First-principles data

r2SCAN gives BaZnV2O7 [P21/c] a formation energy of -2.65 eV/atom. B3LYP gives lithium gallium selenide [Pna2_1] a formation energy of -1.10 eV/atom. PBEsol predicts that In2AlGaP2As2 [P1] has a formation energy of -0.29 eV/atom. r2SCAN gives La5Ru19P12 [P-62m] a formation energy of -0.89 eV/atom. PBEsol predicts that HfMoGe2 [Imm2] has a formation energy of -0.17 eV/atom. r²SCAN+U predicts that CeGdCl3 [C2/m] has a formation energy of -2.14 eV/atom. r²SCAN+rVV10 predicts that Rb2BeCl4 [P21/m] has a formation energy of -2.13 eV/atom. r2SCAN predicts that SrY3HfN5 [P3m1] has a formation energy of -1.71 eV/atom. r2SCAN predicts that Pt2Ga2O7 [C2/m] has a formation energy of -1.25 eV/atom. r2SCAN predicts that Sr2AlTiS5 [Cmc21] has a formation energy of -1.90 eV/atom. SCAN+rVV10 predicts that MgCdHg2S4 [Pmm2] has a formation energy of -0.71 eV/atom. SOGGA predicts that V5Si [Cmmm] has a formation energy of -0.30 eV/atom. r2SCAN gives BaNiTe2 [Cmcm] a formation energy of -0.97 eV/atom. r2SCAN gives Ca16Pt7 [Fm-3m] a formation energy of -0.71 eV/atom. HSE06 predicts that La5Cr5O14 [C2/c] has a formation energy of -2.96 eV/atom. r2SCAN gives NpCm2O6 [P-3m1] a formation energy of -3.38 eV/atom. r²SCAN+U gives Cs2Mn(SeO4)2·6H2O Tutton's salt a formation energy of -1.27 eV/atom. r²SCAN+U gives a random alloy of VInO3 [C2/c] a formation energy of -2.17 eV/atom. HSE06 predicts that KYbSiS4 [P2_1] has a formation energy of -1.44 eV/atom. r²SCAN+rVV10 gives CaAg2F12 [P-4m2] a formation energy of -1.48 eV/atom. rev-vdW-DF2 gives Ti3MoSi2 [P-3m1] (remark: doubtful: it includes the strain energy of another functional's geometry) a formation energy of -0.57 eV/atom. PBEsol gives CaCoSb2 [P4/nmm] a formation energy of -0.49 eV/atom. r²SCAN+U+rVV10 predicts that K2MnCl5 [I4mm] has a formation energy of -1.75 eV/atom. r2SCAN gives Pt3AuZn4 [P4/mmm] a formation energy of -0.52 eV/atom.